{"compound": "Zr2PtGe2 (100)", "space_group": "P4/mbm", "system": "13.1 Å film", "method": "r2SCAN meta-GGA", "N(E) within ~0.2 eV of EF [states/eV per atom]": 0.486}
{"compound": "Co2Pt3Ni2", "space_group": "I4mm", "system": "-1.2% uniaxial strain along [110]", "method": "SOGGA", "N(E) within ~0.2 eV of EF [states/eV per atom]": 1.171, "spin polarization around the Fermi energy [%]": -61.76, "largest single-site spin moment (m_max) [μB]": 1.934}
{"compound": "MoV2S6", "space_group": "R-3", "method": "rVV10+SOC", "N(E) within ~0.2 eV of EF [states/eV per atom]": 0.638}
{"compound": "MgSc2Al", "space_group": "Fm-3m", "method": "HSE06 hybrid DFT", "N(E) within ~0.2 eV of EF [states/eV per atom]": 0.420, "average electron speed at the Fermi level [10⁵ m/s]": 5.145}
{"compound": "LiAu2ZnAl", "space_group": "P3m1", "method": "LAK", "N(E) within ~0.2 eV of EF [states/eV per atom]": 0.328}
{"compound": "BiAuF6", "space_group": "Fm-3m", "method": "TM", "N(E) within ~0.2 eV of EF [states/eV per atom]": 0.454}
{"compound": "In2GaTe3", "space_group": "P-3m1", "system": "+2% biaxial strain in the (0001) plane", "method": "SCAN", "N(E) within ~0.2 eV of EF [states/eV per atom]": 0.380}
{"compound": "In3P2Sb", "space_group": "I4/mmm", "system": "at 1 GPa", "method": "HISS", "N(E) within ~0.2 eV of EF [states/eV per atom]": 0.361}
{"compound": "Zr5Si", "space_group": "Cmmm", "method": "HSE06 hybrid DFT", "N(E) within ~0.2 eV of EF [states/eV per atom]": 1.001}
{"compound": "Mn3Ga2Al2", "space_group": "C2/m", "method": "HSE06 hybrid DFT", "N(E) within ~0.2 eV of EF [states/eV per atom]": 0.364, "spin polarization around the Fermi energy [%]": -38.43, "largest single-site spin moment (m_max) [μB]": 3.626}
{"compound": "InBSb2", "space_group": "P-4m2", "system": "+1% uniaxial strain along [100]", "method": "DFT (PBEsol)", "N(E) within ~0.2 eV of EF [states/eV per atom]": 0.147, "strain energy [meV/atom]": 0.352, "uniaxial stress (+ tensile, − compressive) [GPa]": 0.469}
{"compound": "YTiInAl", "space_group": "P4mm", "system": "on the lattice of YScInAl", "method": "HSE06 hybrid DFT", "N(E) within ~0.2 eV of EF [states/eV per atom]": 0.384, "spin polarization around the Fermi energy [%]": 0.53, "largest single-site spin moment (m_max) [μB]": 1.417}
{"compound": "Ti3Mg2", "space_group": "R-3m", "system": "-2.4% biaxial strain in the (0001) plane", "method": "r2SCAN-L", "N(E) within ~0.2 eV of EF [states/eV per atom]": 1.059, "spin polarization around the Fermi energy [%]": 1.08, "largest single-site spin moment (m_max) [μB]": 0.806}
{"compound": "Au3Sb2", "space_group": "R-3m", "system": "(11-20) surface, 7.9 Å film", "method": "HSE06 hybrid DFT", "N(E) within ~0.2 eV of EF [states/eV per atom]": 0.440}
{"compound": "Au5Cu", "space_group": "P-3m1", "method": "optPBE-vdW", "N(E) within ~0.2 eV of EF [states/eV per atom]": 0.297}
{"compound": "Mg3PdZn2", "space_group": "P4/mmm", "method": "DFT (PBEsol)", "N(E) within ~0.2 eV of EF [states/eV per atom]": 0.281, "direction-averaged ωp [eV]": 7.084, "unscreened plasma energy in the basal plane [eV]": 7.339, "ωp ∥ c [eV]": 6.545, "ρ × λ (directional average) [10⁻¹⁶ Ω m²]": 11.06, "ρλ perpendicular to the c-axis [10⁻¹⁶ Ω m²]": 10.56}